DFT (r2SCAN) gives monoclinic Ca$_3$AgZn (P2$_1$/m) an ε$_2$^inter(3 eV) of 2.6 and an ε$_2$^inter(5 eV) of 2.9.
r2SCAN+rVV10 predicts that the tetragonal ZrO$_2$ (100)/cubic Lu$_2$O$_3$ (110) interface has a work of separation of 3.37 J/m^2, a shortest nearest-neighbor distance across the interface of 2.09 Å and an interface dipole of 0.56 eV.